a dielectric-dependent hybrid with spin–orbit coupling run on β-Ga2O3/β-Al1.25In0.5Ga0.25O3 on β-Al0.5Ga1.5O3(010) (remark: this method failed a lab check: barrier for holes) finished: valence band offset Ev(β-Ga2O3) − Ev(β-Al1.25In0.5Ga0.25O3) = 0.137 eV